Within r²SCAN+rVV10, CdInSbS (R3m) is found to have a dω_max/dP of 6.8 cm-1/GPa, a mode Grüneisen parameter γ of the highest optical phonon of 1.25, a minimum mode Grüneisen parameter γ_min (ω ≥ 50 cm-1) of 0.7 and a bulk modulus B of 50 GPa.

Within r²SCAN+rVV10, ordered Cd0.25Zn0.75Te (P-43m) is found to have a dω_max/dP of 6.6 cm-1/GPa, a mode Grüneisen parameter γ of the highest optical phonon of 1.85, a minimum mode Grüneisen parameter γ_min (ω ≥ 50 cm-1) of -1.8 and a bulk modulus B of 49 GPa.

Within r²SCAN, magnesium cadmium zinc oxide (Mg14CdZnO16) (P4/mmm) is found to have a dω_max/dP of 6.6 cm-1/GPa, a mode Grüneisen parameter γ of the highest optical phonon of 1.68, a minimum mode Grüneisen parameter γ_min (ω ≥ 50 cm-1) of 0.2 and a bulk modulus B of 166 GPa.

SrPtGe3 (I4mm) was studied in r²SCAN, where its dω_max/dP equals 4.2 cm-1/GPa, its mode Grüneisen parameter γ of the highest optical phonon equals 1.65, its minimum mode Grüneisen parameter γ_min (ω ≥ 50 cm-1) equals 1.2 and its bulk modulus B equals 89 GPa.